First-principles data

Calculations on amorphous cobalt-zirconium-boron (86 at.% Co, 8 at.% Zr and 6 at.% B) with r²SCAN (remark: a learned potential made the glass) yield a density of 8.471 g/cm³ and a formation energy of 0.031 eV/atom.

Calculations on O5 P1 V1 [P4/nmm, No. 129] (input structure in space group P4/n) with r²SCAN yield a density of 3.322 g/cm³, a mean distance to the nearest neighbour of 1.548 Å, a lattice constant a of 6.187 Å and a shortest distance from V to another atom of 1.584 Å.

With r²SCAN+U, we obtain for Ba2AlCr2F11 [P32] a density of 4.55 g/cm³ and an energy above competing phases of 31 meV/atom.

In experiments on Cd1 S1 (greenockite, hexagonal, P63mc), the density is 4.82 g/cm³. Calculations on Cd1 S1 [I4/m, No. 87] with r²SCAN+rVV10 (remark: elastically unstable) yield a density of 4.02 g/cm³.

Calculations on B2 Co5 Ti3 [P4/mbm, No. 127] with r²SCAN yield a density of 7.06 g/cm³ and a states at Fermi level of 0.376 per eV per atom.

Calculations on amorphous Sn65Hf28Zn7 oxide with r²SCAN+rVV10 (remark: a learned potential made the glass) yield a density of 7.323 g/cm³, a Young's modulus of 137.329 GPa, a mean coordination of the cations of 5.966, a mean bond length of 2.078 Å and a formation energy of -2.300 eV/atom.

With r²SCAN, we obtain for zinc blende Ge0.5Si0.5 [F-43m, No. 216] a density of 3.92 g/cm³, an energy above competing phases of 13 meV/atom and a cohesive energy of 4.26 eV/atom.

Calculations on Al1 O5 Sc1 Ti1 [Pbam, No. 55] with r²SCAN yield a density of 4.05 g/cm³, an energy above competing phases of 95 meV/atom and a cohesive energy of 6.71 eV/atom.

Calculations on amorphous tin-tellurium-sulfur (9 at.% Sn, 74 at.% Te and 17 at.% S) with r²SCAN+rVV10 (remark: a learned potential made the glass) yield a density of 5.366 g/cm³, a Young's modulus of 20.167 GPa, a mean coordination of 2.430, a mean bond length of 2.738 Å and a formation energy of 0.025 eV/atom.

With r²SCAN+rVV10, we obtain for amorphous Sb20Ag15Ge15Se50 (remark: a learned potential made the glass) a density of 5.64 g/cm³.

With r²SCAN+rVV10, we obtain for amorphous Ge44Se28Te28 (remark: a learned potential made the glass) a density of 5.124 g/cm³, a Young's modulus of 29.284 GPa, a mean coordination of 2.867, a mean bond length of 2.593 Å and a formation energy of -0.046 eV/atom.

Calculations on O1 Sc2 Sn1 [Pnma, No. 62] with r²SCAN yield a density of 4.79 g/cm³, an energy above competing phases of 94 meV/atom, a cohesive energy of 5.48 eV/atom and a states at Fermi level of 0.30 per eV per atom.

With r²SCAN+rVV10, we obtain for Al1 Se4 Ti2 [Pm, No. 6] a density of 4.84 g/cm³, an energy above competing phases of 41 meV/atom, a cohesive energy of 4.68 eV/atom and a states at Fermi level of 0.33 per eV per atom.

Calculations on Fe6 Ge1 V1 [P4/mmm, No. 123] with r²SCAN yield a density of 7.92 g/cm³, an energy above competing phases of 48 meV/atom, a cohesive energy of 4.64 eV/atom and a states at Fermi level of 0.78 per eV per atom.

With r²SCAN+D4, we obtain for H4 Li2 O6 Te1 [C2/m, No. 12] a density of 3.73 g/cm³ and an energy above competing phases of -4 meV/atom.

With r²SCAN, we obtain for Ga7 Ge2 [P-1, No. 2] a density of 5.69 g/cm³, an energy above competing phases of 76 meV/atom, a cohesive energy of 2.99 eV/atom and a states at Fermi level of 0.25 per eV per atom.

Calculations on CuAl3O5 [P21/m] with r²SCAN yield a density of 4.27 g/cm³, an energy above competing phases of 40 meV/atom and a cohesive energy of 6.02 eV/atom.

Calculations on amorphous HZO (Zr:Hf = 85:15) with r²SCAN+rVV10 (remark: a learned potential made the glass) yield a density of 6.08 g/cm³.

With r²SCAN, we obtain for Al5 Co1 Ta1 [P4/mmm, No. 123] a density of 5.882 g/cm³, a mean distance to the nearest neighbour of 2.515 Å, a lattice constant a of 4.037 Å, a lattice constant c of 6.492 Å and a mean distance from the Ta site to its 12 nearest neighbours of 2.823 Å.

Calculations on La1 Li1 S1 Se2 Sr1 [Cmcm, No. 63] with r²SCAN yield a density of 4.487 g/cm³, a mean distance to the nearest neighbour of 2.673 Å, a lattice constant a of 4.259 Å, a lattice constant b of 13.46 Å, a lattice constant c of 10.94 Å and a mean distance from Li to its 4 nearest neighbours of 2.511 Å.

With r²SCAN+D3(BJ), we obtain for Pt1 Se4 Ta1 [P-3m1, No. 164] (m/n superlattice, m = 2, n = 2) a density of 8.618 g/cm³, a mean distance to the nearest neighbour of 2.552 Å, a lattice constant a of 3.605 Å, a lattice constant c of 23.69 Å, a mean distance from Pt to its 6 nearest neighbours of 2.490 Å and a mean distance from Ta to its 6 nearest neighbours of 2.614 Å.

Calculations on amorphous Mg54Ti21Fe18Ni7 with r²SCAN (remark: a learned potential made the glass; the alloy has partly unmixed) yield a density of 3.38 g/cm³.

Measurements on I2 Sn1 (C2/m) find a density of 5.28 g/cm³ (298 K) and a cohesive energy of 2.27 eV per atom (heats of formation). With r²SCAN, we obtain for I2 Sn1 [P42/mnm, No. 136] a density of 4.64 g/cm³, an energy above competing phases of 41 meV/atom and a cohesive energy of 2.40 eV/atom.

With r²SCAN, we obtain for Al4 Fe1 Sm1 [P21/m, No. 11] a density of 4.88 g/cm³, an energy above competing phases of 93 meV/atom and a states at Fermi level of 0.34 per eV per atom.